Computed values

amorphous Al2O3–crystalline Zr3Tc interface
functional: r2SCAN with HSE06 band edges
remark: a learned potential made the glass; doubtful
EF − Ev at the interface: 4.685 eV